Computed values

scheelite-type calcium molybdate | r2SCAN0 | electronic permittivity 3.43
Ba3CaRu2O9 (space group P-3m1) | PBEsol+U | electronic permittivity 7.15 | ionic permittivity 17.8 | refractive index 2.67 | birefringence 0.062 | reflectance below the gap 0.207 | electronic polarisability 32.9 Å³ per formula unit